Crystal & Symmetry & System & Theory & Remark & Result \\
\hline
Mg4GeTeSe4 & I4/m & - & PET-OMat-S (machine-learned potential) & - & elastic constant C$_{44}$ 32.01 GPa; Voigt-Reuss-Hill Poisson ratio ν$_{VRH}$ 0.228; longitudinal wave speed c$_L$ in a polycrystal 4.721 km s⁻¹; v$_t$ (polycrystal) 2.803 km s⁻¹; Debye temperature (elastic) 327.7 K \\
Sc$_4$Co$_2$NiIr & R$\bar{3}$m & - & r2SCAN + spin-orbit coupling & - & orbital moment per Ni atom (M ∥ c) 0.037 μB; orbital magnetic moment of nickel with spins along the a axis 0.038 μB; orbital magnetic moment of iridium with spins along the a axis 0.035 μB \\
Mg$_3$Y$_2$O$_6$ & R3m & - & MACE-MPA-0 (machine-learned potential) & - & mean atomic volume 14.2 A^3/atom \\
NiRuF$_6$ & P312 & -3% strain applied along the [1$\bar{1}$00] axis & r²SCAN & - & unit-cell edge length a 4.717 angstrom; c 4.655 angstrom; crystallographic density D$_x$ 4.976 g/cm³; nearest-neighbor distance averaged over all atoms 1.939 angstrom; shortest Ru–X distance (X in the first shell) 1.932 angstrom; distance from ruthenium to the furthest atom in its first coordination sphere 1.935 angstrom \\
B$_7$NAs$_6$ & I$\bar{4}$m2 & - & GFN1-xTB (tight binding) & without LO-TO splitting & top zone-centre optical mode 815 cm⁻¹ \\
GdSiTe$_3$ & R$\bar{3}$ & - & r2SCAN+rVV10 & - & occupation n_5p per Te atom 4.4; mean energy of the filled tellurium 5p states measured from the valence band edge -1.71 eV \\
Zr3Co6P5 & Pmmn & - & r²SCAN & - & computed VBM–CBM gap 0.00 eV \\
Mg$_4$ZnS$_3$Se$_2$ & R3m & under biaxial strain of -1% in the (0001) plane & GGA-PBEsol & - & static dielectric constant 7.4 \\
Mn7IrO16 & Cmmm & - & r2SCAN+U & - & shear modulus G 115 GPa; E 296 GPa \\
Sc$_5$Te$_4$ & I4/m & - & r2SCAN+rVV10 & - & Sc 3d projected DOS at the Fermi level (states/eV per Sc atom) 1.06; Te 5s projected DOS at the Fermi level (states/eV per Te atom) 0.005; Te 5p projected DOS at the Fermi level (states/eV per Te atom) 0.081 \\
Ba$_4$Sn$_3$O$_{10}$ & I4/mmm & barium vacancy (V$_\text{Ba}$), crystallographic site 4e, x/a = 0, y/b = 0, z/c = 0.3 & r2SCAN with HSE06 band edges & further charges may be stable & (1-/2-) CTL above the VBM 1.05 eV; (1-/2-) CTL below the CBM 2.08 eV \\
Ag3AuTe2 & Ibam & - & r2SCAN+rVV10 & - & electric field gradient V$_{zz}$ at Te 26.1 ×10²¹ V/m²; η of the EFG at Te 0.98 \\
La$_2$Pd$_3$AgAl$_4$ & P$\bar{4}$m2 & - & r²SCAN & - & mean atomic volume 20.1 A^3/atom \\
LaAlSe$_2$ & Pmn2$_1$ & - & GGA-PBEsol & - & formation energy -1.36 eV per atom \\
Ca$_2$GeN$_2$ & Cmce & - & HSE & - & computed VBM–CBM gap 0.00 eV \\
ErNiGeSi$_2$ & Cmmm & (131) slab, NM calculation & r²SCAN & - & surface energy per unit area 1.27 J/m^2 \\
CaRhAl & Pnma & - & r²SCAN & - & ε″ (interband, 0.5 eV) 54; ε″ (interband, 0.75 eV) 48; ε″ (interband, 1 eV) 35; ε″ (interband, 1.25 eV) 29; ε″ (interband, 1.5 eV) 20; ε″ (interband, 2 eV) 22 \\
Sr2Pt4BiSb3 & P-4m2 & - & r²SCAN & - & ε″ (interband, 3 eV) 9.0; ε″ (interband, 5 eV) 7.9 \\
stannite CuZn$_2$GaSe$_4$ & - & - & r²SCAN & - & frequency of the strongest Raman-active phonon 180 cm⁻¹; percent area of the most intense Raman band 53; absolute Raman efficiency of the dominant peak 3800 ×10⁻⁹ per cm per sr; differential Raman cross section per unit volume summed over all lines 7200 ×10⁻⁹ per cm per sr; directionally averaged high-frequency permittivity 7.67 \\
Ir$_4$P$_5$N$_3$ & P1 & - & GGA-PBEsol & - & mean atomic volume 12.8 A^3/atom \\
beta-NiZn & Pm-3m & - & r²SCAN & - & d(log moment)/d(log volume) 2.46; bulk modulus (K) 169 GPa \\
Rh$_2$PdCu$_9$ & P4/mmm & - & r²SCAN & - & unscreened Drude ħω_p 5.07 eV; smallest eigenvalue of the unscreened plasma frequency tensor 5.00 eV; plasmonic FOM (−Re ε/Im ε) at 633 nm 0.48; α$_s$ (opaque sample) 33 %; daylight transmittance of a 10 nm film 25 %; spectral width of the hyperbolic regime 0.00 eV \\
Sn$_3$SbTe$_2$ & I4mm & - & r2SCAN+rVV10 & - & ε″ (interband, 3 eV) 12; ε″ (interband, 5 eV) 2.4 \\
Ti$_2$CrCoRh$_2$Al$_2$ & P$\bar{4}$m2 & - & r²SCAN & - & B$_0$ 172 GPa \\
Li$_3$USn$_2$S$_6$ & C2/m & - & r2SCAN shifted to the HSE06 gap & - & static refractive index n(0) 2.80; ε$_{inf}$ 7.85; refractive index n (λ = 589 nm) 3.18; long-wavelength birefringence 0.339; birefringence at 589 nm 0.625; direct optical absorption onset E$_{onset}$ at 1 μm⁻¹ 1.68 eV \\
natrotantite (Na$_2$Ta$_4$O$_{11}$) & - & titanium on the tantalum site (Ti$_\text{Ta}$), crystallographic site 18e, x/a = 0.36, y/b = 0, z/c = 0.25 & r2SCAN with HSE06 band edges & - & unpaired-electron count n$_{unp}$ at a net charge of +2 1; unpaired-electron count n$_{unp}$ at a net charge of +1 0.00; unpaired-electron count n$_{unp}$ at a net charge of -1 0.00; unpaired-electron count n$_{unp}$ at a net charge of -2 1 \\
Fe$_2$ScSe$_4$ & P$\bar{1}$ & - & r²SCAN & - & B$_0$ 53 GPa \\
Ta$_2$Ir$_2$Au & P4/mbm & - & r²SCAN & - & Fermi-level DOS including spin-orbit effects 0.52 per eV per atom \\
Rh(110) with a La$_2$Zr$_2$O$_7$(110) overlayer & - & - & r2SCAN+rVV10 & an idealized interface; this method failed its lab check & inverse areal capacitance of the interface with ions free to relax 2.7 m²/F; relaxed-ion EOT penalty 0.9 angstrom \\
ZrSi2-type HfGe$_2$ & - & - & r²SCAN & - & average interband contribution to Im(ε) in the 800–2500 nm range 36 \\
Ca$_2$Cu$_4$InSn$_3$ & P$\bar{4}$m2 & - & r²SCAN & - & occupation n_5s per Sn atom 1.6; Sn 5s-band center vs. E$_F$ (occupied states) -7.58 eV; occupation n_5p per Sn atom 3.5; Sn 5p-band center vs. E$_F$ (occupied states) -2.71 eV \\
VNi3Se4 & P-42m & +1% biaxial strain in the (001) plane & HSE & - & density of states within about 0.2 eV of the Fermi energy 0.738 states/eV per atom; strain energy 0.994 meV per atom; half-trace of the in-plane stress tensor (compression negative) 0.619 GPa \\